Computed values

With r²SCAN+rVV10, we obtain for Ge2Te (P-3m1) a volume of the conventional unit cell of 236.7 Å³, a number of atoms in the cell of 9 and a volume per atom of 26.30 Å³.
Calculations on Hf3TaAs (Pm-3m) with vdW-DF yield a volume of the conventional unit cell (Z = 1) of 120.1 Å³.